r²SCAN gives TaNb$_{3}$Mo (space group P$\bar{1}$) a closest Ta–Mo contact distance of 2.77 Å and a closest Nb–Mo contact distance of 2.78 Å.